Crystal, Symmetry, Case, Functional, Remark, Result
glassy aluminum-oxygen (40 at.% Al and 60 at.% O), -, "point defect Liᵢ, site-averaged", r2SCAN, the same calculation in HSE06 failed its lab check; a learned potential made the glass, (0/+1) charge transition level above the VBM 4.35 eV
monoclinic GaAlO₃, C2/m, point defect V_Ga, r²SCAN with HSE06 band edges, -, (+1/+2) charge transition level above the VBM 1.05 eV; (+1/+2) charge transition level below the CBM 4.08 eV; (0/+1) charge transition level above the VBM 1.24 eV; (0/+1) charge transition level below the CBM 3.90 eV; (-3/-2) charge transition level above the VBM 2.53 eV; (-3/-2) charge transition level below the CBM 2.61 eV
2H-molybdenum sulfoselenide, -, point defect Ho_Mo, r²SCAN+rVV10 with HSE06 band edges, further charges may be stable; 4f levels left out, (-1/0) charge transition level above the VBM 0.28 eV; (-1/0) charge transition level below the CBM 1.08 eV
HgGa₄As₄Se, R3m, "point defect Mg_Ga, Wyck. 3a, frac. coords. 0 0 0.19", HSE06, -, (-1/0) charge transition level above the VBM 0.02 eV; (-1/0) charge transition level below the CBM 0.96 eV
scandium carbodiimide, R-3c, point defect Liᵢ, HSE06, further charges may be stable, (0/+1) charge transition level above the VBM 4.33 eV; (0/+1) charge transition level below the CBM 0.34 eV
aluminium nitride, -, (Hᵢ–C_N) defect complex, r2SCAN, -, (0/+1) charge transition level above the VBM 0.08 eV; (-2/0) charge transition level above the VBM 3.89 eV
chalcopyrite zinc silicon diarsenide, -, point defect Nd_Zn, HSE06, 4f levels left out, (0/+1) charge transition level above the VBM 1.53 eV; (0/+1) charge transition level below the CBM 0.24 eV; (-1/0) charge transition level above the VBM 1.65 eV; (-1/0) charge transition level below the CBM 0.11 eV
indium monophosphide, -, point defect P_In, r²SCAN+rVV10 with HSE06 band edges, -, (+1/+2) charge transition level above the VBM 0.78 eV; (+1/+2) charge transition level below the CBM 0.64 eV; (0/+1) charge transition level above the VBM 1.04 eV; (0/+1) charge transition level below the CBM 0.38 eV
Au₂O(SeO₃)₂, Pba2, point defect Hᵢ, HSE06, -, (0/+1) charge transition level above the VBM 2.18 eV; (0/+1) charge transition level below the CBM 0.82 eV; (-1/0) charge transition level above the VBM 2.50 eV; (-1/0) charge transition level below the CBM 0.50 eV
α-aluminium trifluoride, -, point defect Cl_F, HSE06, further charges may be stable, (+1/+2) charge transition level above the VBM 1.01 eV; (+1/+2) charge transition level below the CBM 9.51 eV; (0/+1) charge transition level above the VBM 2.30 eV; (0/+1) charge transition level below the CBM 8.22 eV
Cs(NH₃)NH₂, Pnma, point defect Cuᵢ, HSE06, -, (-1/+1) charge transition level above the VBM 3.70 eV
Ba₄Nb₂O₉, P6₃/m, point defect Oᵢ, r²SCAN with HSE06 band edges, further charges may be stable, (-2/0) charge transition level above the VBM 2.20 eV; (-2/0) charge transition level below the CBM 2.95 eV
Cd₂ZnS₃, Imm2, point defect Hᵢ, r²SCAN with HSE06 band edges, -, (-1/+1) charge transition level above the VBM 2.06 eV; (-1/+1) charge transition level below the CBM 0.31 eV
GaPoBr, P21/c, Ga vacancy, r²SCAN+rVV10 with HSE06 band edges, -, (+1/+3) charge transition level above the VBM 0.05 eV; (+1/+3) charge transition level below the CBM 2.14 eV; (0/+1) charge transition level above the VBM 0.85 eV; (0/+1) charge transition level below the CBM 1.35 eV; (-1/0) charge transition level above the VBM 1.07 eV; (-1/0) charge transition level below the CBM 1.12 eV
AgCu2PS4, Pmn21, interstitial Ag, HSE06, -, (-1/+1) charge transition level above the VBM 1.91 eV; (-1/+1) charge transition level below the CBM 0.52 eV
gallium mononitride, -, (Fᵢ–Cd_Ga) defect complex, r2SCAN, Cd_Ga–F_i can rearrange into a lower defect, (-1/0) charge transition level above the VBM 0.41 eV; (-2/-1) charge transition level above the VBM 0.77 eV
Hf3ZrS8, R-3m, Fe on Hf's site, HSE06, further charges may be stable, (-1/+1) charge transition level above the VBM 0.18 eV; (-1/+1) charge transition level below the CBM 1.52 eV; (-2/-1) charge transition level above the VBM 1.36 eV; (-2/-1) charge transition level below the CBM 0.34 eV
barium disulfide, C2/c, point defect P_S, HSE06, -, (0/+1) charge transition level above the VBM 0.50 eV; (0/+1) charge transition level below the CBM 2.21 eV; (-1/0) charge transition level above the VBM 1.54 eV; (-1/0) charge transition level below the CBM 1.16 eV
KBaYSi₂O₇, P2₁/c, "point defect Al_Si, Wyck. 4e, frac. coords [0.33, 0.73, 0.38]", DD-RSH-CAM, -, (0/+1) charge transition level above the VBM 2.05 eV; (0/+1) charge transition level below the CBM 6.59 eV; (-1/0) charge transition level above the VBM 2.58 eV; (-1/0) charge transition level below the CBM 6.05 eV
Cd₄TeSe₃, Pmm2, point defect Teᵢ, r²SCAN+rVV10 with HSE06 band edges, further charges may be stable, (0/+2) charge transition level above the VBM 0.50 eV; (0/+2) charge transition level below the CBM 0.78 eV
MgZn₃O₄, Cm, point defect Li_Mg, r²SCAN with HSE06 band edges, further charges may be stable, (-1/0) charge transition level above the VBM 0.69 eV; (-1/0) charge transition level below the CBM 2.39 eV
monoclinic HfO2, P21/c, N on O's site next to Nb on Hf's site, r2SCAN, N_O–Nb_Hf(+6) may not be converged, (+5/+6) charge transition level above the VBM -0.31 eV
Cd₂(SO₄)(OH)₂, C2/c, point defect Cdᵢ, HSE06, further charges may be stable, (0/+2) charge transition level above the VBM 3.60 eV; (0/+2) charge transition level below the CBM 0.97 eV
BaZnP2O7, P-1, "F on O's site, site 2i at 0.3 0.65 0.43", HSE06, -, (-1/+1) charge transition level above the VBM 4.53 eV; (-1/+1) charge transition level below the CBM 1.98 eV